Computed values

When TaIr (#51) is calculated with DFT (r2SCAN) (remark: metallic, and in good metals electrons carry most of the heat), the longitudinal sound velocity is 4.62 km/s, the shear wave velocity is 2.19 km/s, the mean sound velocity v_m is 2.46 km/s, the Debye temperature (Θ_D) is 291 K and the minimum lattice contribution to the thermal conductivity is 0.79 W/mK.